Compound, Space group, Functional, Result
CuIn5Se4S4, C2, hybrid DFT (HSE06), unit cell volume 749.3 Å³; number of atoms in the cell 28
Ba₂TaS₂Se₂, No. 139, TPSS, unit cell volume 381.9 Å³; number of formula units Z 2; volume per atom 27.28 Å³